Simulation summary

CaCu₂Zn₂B [#123] / HISS / lowest zone-centre optic mode frequency (negative when imaginary) -93.67 cm⁻¹